Computed values

r2SCAN+rVV10 predicts that a-Se0.37As0.35Ge0.23Ag0.05 (remark: a learned potential made the glass) has a harmonic heat capacity (500 K) of 0.316 J/(g K) and a harmonic heat capacity (600 K) of 0.317 J/(g K).
r2SCAN+rVV10 gives a-Al0.54Hf0.25La0.21O1.62 (remark: a learned potential made the glass) a harmonic heat capacity (100 K) of 0.156 J/(g K), a harmonic heat capacity (150 K) of 0.242 J/(g K), a harmonic heat capacity (200 K) of 0.312 J/(g K), a harmonic heat capacity (250 K) of 0.367 J/(g K), a harmonic heat capacity (300 K) of 0.409 J/(g K) and a harmonic heat capacity (400 K) of 0.465 J/(g K).
r2SCAN+rVV10 gives amorphous Si64Ti25Al11 oxide (remark: a learned potential made the glass) a harmonic heat capacity (500 K) of 0.926 J/(g K) and a harmonic heat capacity (600 K) of 0.981 J/(g K).
r2SCAN+rVV10 predicts that amorphous Si68B27Zr5 oxynitride with 59% N (remark: a learned potential made the glass) has a harmonic heat capacity (100 K) of 0.194 J/(g K), a harmonic heat capacity (150 K) of 0.341 J/(g K), a harmonic heat capacity (200 K) of 0.475 J/(g K), a harmonic heat capacity (250 K) of 0.594 J/(g K), a harmonic heat capacity (300 K) of 0.696 J/(g K) and a harmonic heat capacity (400 K) of 0.854 J/(g K).
r2SCAN predicts that amorphous Mo0.6Y0.24Ti0.16 alloy (remark: a learned potential made the glass) has a harmonic heat capacity (100 K) of 0.196 J/(g K), a harmonic heat capacity (150 K) of 0.239 J/(g K), a harmonic heat capacity (200 K) of 0.259 J/(g K), a harmonic heat capacity (250 K) of 0.269 J/(g K), a harmonic heat capacity (300 K) of 0.274 J/(g K) and a harmonic heat capacity (400 K) of 0.280 J/(g K).
r2SCAN+rVV10 predicts that amorphous zirconium hafnium oxide (Zr0.58Hf0.42O2) (remark: a learned potential made the glass) has a harmonic heat capacity (100 K) of 0.142 J/(g K), a harmonic heat capacity (150 K) of 0.219 J/(g K), a harmonic heat capacity (200 K) of 0.279 J/(g K), a harmonic heat capacity (250 K) of 0.323 J/(g K), a harmonic heat capacity (300 K) of 0.356 J/(g K) and a harmonic heat capacity (400 K) of 0.396 J/(g K).
r2SCAN+rVV10 gives a-Hf0.67Zr0.25Zn0.08O1.92 (remark: a learned potential made the glass) a harmonic heat capacity (100 K) of 0.131 J/(g K), a harmonic heat capacity (150 K) of 0.196 J/(g K), a harmonic heat capacity (200 K) of 0.246 J/(g K), a harmonic heat capacity (250 K) of 0.284 J/(g K), a harmonic heat capacity (300 K) of 0.311 J/(g K) and a harmonic heat capacity (400 K) of 0.346 J/(g K).
r2SCAN+rVV10 gives a-Al0.68Hf0.27La0.05O1.64 (remark: a learned potential made the glass) a harmonic heat capacity (100 K) of 0.155 J/(g K), a harmonic heat capacity (150 K) of 0.252 J/(g K), a harmonic heat capacity (200 K) of 0.335 J/(g K), a harmonic heat capacity (250 K) of 0.401 J/(g K), a harmonic heat capacity (300 K) of 0.453 J/(g K) and a harmonic heat capacity (400 K) of 0.522 J/(g K).
r2SCAN gives amorphous Fe72B16Hf12 (remark: a learned potential made the glass) a harmonic heat capacity (100 K) of 0.193 J/(g K), a harmonic heat capacity (150 K) of 0.264 J/(g K), a harmonic heat capacity (200 K) of 0.305 J/(g K), a harmonic heat capacity (250 K) of 0.331 J/(g K), a harmonic heat capacity (300 K) of 0.347 J/(g K) and a harmonic heat capacity (400 K) of 0.365 J/(g K).
r2SCAN+rVV10 gives amorphous Ge5Se48Te47 (remark: a learned potential made the glass) a harmonic heat capacity (100 K) of 0.193 J/(g K), a harmonic heat capacity (150 K) of 0.218 J/(g K), a harmonic heat capacity (200 K) of 0.229 J/(g K), a harmonic heat capacity (250 K) of 0.234 J/(g K), a harmonic heat capacity (300 K) of 0.238 J/(g K) and a harmonic heat capacity (400 K) of 0.241 J/(g K).
r2SCAN+rVV10 predicts that a-Hf0.68Zr0.17Al0.1Si0.05O1.95 (remark: a learned potential made the glass) has a harmonic heat capacity (100 K) of 0.126 J/(g K), a harmonic heat capacity (150 K) of 0.192 J/(g K), a harmonic heat capacity (200 K) of 0.245 J/(g K), a harmonic heat capacity (250 K) of 0.285 J/(g K), a harmonic heat capacity (300 K) of 0.315 J/(g K) and a harmonic heat capacity (400 K) of 0.354 J/(g K).
r2SCAN+rVV10 predicts that a-Si0.61Zr0.21Ge0.18Ox (remark: a learned potential made the glass) has a harmonic heat capacity (100 K) of 0.232 J/(g K), a harmonic heat capacity (150 K) of 0.351 J/(g K), a harmonic heat capacity (200 K) of 0.448 J/(g K), a harmonic heat capacity (250 K) of 0.527 J/(g K), a harmonic heat capacity (300 K) of 0.592 J/(g K) and a harmonic heat capacity (400 K) of 0.687 J/(g K).
r2SCAN+rVV10 predicts that amorphous Si55Al45 oxynitride with 38% N (remark: a learned potential made the glass) has a harmonic heat capacity (100 K) of 0.209 J/(g K), a harmonic heat capacity (150 K) of 0.370 J/(g K), a harmonic heat capacity (200 K) of 0.515 J/(g K), a harmonic heat capacity (250 K) of 0.637 J/(g K), a harmonic heat capacity (300 K) of 0.739 J/(g K) and a harmonic heat capacity (400 K) of 0.887 J/(g K).
r2SCAN+rVV10 predicts that a-Te0.72Ge0.12Sb0.11Se0.05 (remark: a learned potential made the glass) has a harmonic heat capacity (100 K) of 0.175 J/(g K), a harmonic heat capacity (150 K) of 0.193 J/(g K), a harmonic heat capacity (200 K) of 0.200 J/(g K), a harmonic heat capacity (250 K) of 0.204 J/(g K), a harmonic heat capacity (300 K) of 0.206 J/(g K) and a harmonic heat capacity (400 K) of 0.208 J/(g K).
r2SCAN predicts that amorphous Fe0.59Co0.23B0.12Al0.06 alloy (remark: a learned potential made the glass) has a harmonic heat capacity (100 K) of 0.239 J/(g K), a harmonic heat capacity (150 K) of 0.336 J/(g K), a harmonic heat capacity (200 K) of 0.392 J/(g K), a harmonic heat capacity (250 K) of 0.425 J/(g K), a harmonic heat capacity (300 K) of 0.446 J/(g K) and a harmonic heat capacity (400 K) of 0.470 J/(g K).
r2SCAN+rVV10 gives amorphous Ta71Zr18Al6Si5 oxide (remark: a learned potential made the glass) a harmonic heat capacity (100 K) of 0.138 J/(g K), a harmonic heat capacity (150 K) of 0.204 J/(g K), a harmonic heat capacity (200 K) of 0.257 J/(g K), a harmonic heat capacity (250 K) of 0.296 J/(g K), a harmonic heat capacity (300 K) of 0.327 J/(g K) and a harmonic heat capacity (400 K) of 0.367 J/(g K).
r2SCAN gives amorphous Ni59P18Fe17Co6 (remark: a learned potential made the glass) a harmonic heat capacity (500 K) of 0.452 J/(g K) and a harmonic heat capacity (600 K) of 0.457 J/(g K).
r2SCAN+rVV10 gives amorphous Sb19Se47S34 (remark: a learned potential made the glass) a harmonic heat capacity (500 K) of 0.342 J/(g K) and a harmonic heat capacity (600 K) of 0.345 J/(g K).
r2SCAN+rVV10 gives a-Se0.52Ge0.38In0.1 (remark: a learned potential made the glass) a harmonic heat capacity (100 K) of 0.223 J/(g K), a harmonic heat capacity (150 K) of 0.264 J/(g K), a harmonic heat capacity (200 K) of 0.282 J/(g K), a harmonic heat capacity (250 K) of 0.292 J/(g K), a harmonic heat capacity (300 K) of 0.298 J/(g K) and a harmonic heat capacity (400 K) of 0.303 J/(g K).
r2SCAN+rVV10 gives a-Se0.5As0.21Sb0.16Te0.13 (remark: a learned potential made the glass) a harmonic heat capacity (100 K) of 0.205 J/(g K), a harmonic heat capacity (150 K) of 0.236 J/(g K), a harmonic heat capacity (200 K) of 0.251 J/(g K), a harmonic heat capacity (250 K) of 0.258 J/(g K), a harmonic heat capacity (300 K) of 0.263 J/(g K) and a harmonic heat capacity (400 K) of 0.267 J/(g K).
r2SCAN+rVV10 predicts that Ge14Se40Te46 glass (remark: a learned potential made the glass) has a harmonic heat capacity (100 K) of 0.190 J/(g K), a harmonic heat capacity (150 K) of 0.216 J/(g K), a harmonic heat capacity (200 K) of 0.229 J/(g K), a harmonic heat capacity (250 K) of 0.235 J/(g K), a harmonic heat capacity (300 K) of 0.239 J/(g K) and a harmonic heat capacity (400 K) of 0.243 J/(g K).
r2SCAN+rVV10 gives amorphous Si68B22Mg10 oxide (remark: a learned potential made the glass; the cells have voids) a harmonic heat capacity (500 K) of 1.02 J/(g K) and a harmonic heat capacity (600 K) of 1.09 J/(g K).
r2SCAN+rVV10 predicts that a-S0.5Si0.36Ge0.14 (remark: a learned potential made the glass) has a harmonic heat capacity (500 K) of 0.641 J/(g K) and a harmonic heat capacity (600 K) of 0.654 J/(g K).
r2SCAN+rVV10 predicts that amorphous zirconium silicon oxynitride (Zr0.51Si0.49O1.15N0.567) (remark: a learned potential made the glass) has a harmonic heat capacity (500 K) of 0.654 J/(g K) and a harmonic heat capacity (600 K) of 0.687 J/(g K).
r2SCAN+rVV10 gives amorphous hafnium aluminum oxynitride (Hf0.54Al0.46O0.708N0.708) (remark: a learned potential made the glass) a harmonic heat capacity (500 K) of 0.401 J/(g K) and a harmonic heat capacity (600 K) of 0.418 J/(g K).
r2SCAN+rVV10 gives a-SiCNH (atomic ratio Si:C:N:H = 29:34:18:19, ρ = 2.584 g/cm³) (remark: a learned potential made the glass) a harmonic heat capacity (500 K) of 1.14 J/(g K) and a harmonic heat capacity (600 K) of 1.24 J/(g K).
r2SCAN+rVV10 predicts that a-TeO2-Li2O-ZnO (molar ratio 65:15:20) (remark: a learned potential made the glass) has a harmonic heat capacity (500 K) of 0.506 J/(g K) and a harmonic heat capacity (600 K) of 0.521 J/(g K).
r2SCAN+rVV10 predicts that a-Te0.59Ge0.41 (remark: a learned potential made the glass) has a harmonic heat capacity (500 K) of 0.235 J/(g K) and a harmonic heat capacity (600 K) of 0.236 J/(g K).
r2SCAN gives amorphous Co0.69B0.18Zr0.13 alloy (remark: a learned potential made the glass) a harmonic heat capacity (500 K) of 0.434 J/(g K) and a harmonic heat capacity (600 K) of 0.441 J/(g K).
r2SCAN+rVV10 gives a-S0.53Ge0.47 (remark: a learned potential made the glass) a harmonic heat capacity (500 K) of 0.471 J/(g K) and a harmonic heat capacity (600 K) of 0.476 J/(g K).
r2SCAN+rVV10 predicts that amorphous Hf62La38 oxide (remark: a learned potential made the glass) has a harmonic heat capacity (100 K) of 0.134 J/(g K), a harmonic heat capacity (150 K) of 0.192 J/(g K), a harmonic heat capacity (200 K) of 0.236 J/(g K), a harmonic heat capacity (250 K) of 0.267 J/(g K), a harmonic heat capacity (300 K) of 0.289 J/(g K) and a harmonic heat capacity (400 K) of 0.316 J/(g K).
r2SCAN+rVV10 predicts that amorphous Ti45Ta38Ba17 oxide (remark: a learned potential made the glass) has a harmonic heat capacity (500 K) of 0.457 J/(g K) and a harmonic heat capacity (600 K) of 0.473 J/(g K).